Computed values

compound	symmetry	case	functional	n-type PF_max (600 K, τ = 10 fs) [μW/(cm K²)]	p-type PF_max (600 K, τ = 10 fs) [μW/(cm K²)]
cubic TaRbCl₆	No. 216	temperature: 600, doping: 21	a relaxation time of 10 fs in r2SCAN with spin-orbit coupling	24.4	39.2
rhombohedral NbCsF₆	No. 148	temperature: 600, doping: 21	a relaxation time of 10 fs in r2SCAN with spin-orbit coupling	2.4	8.0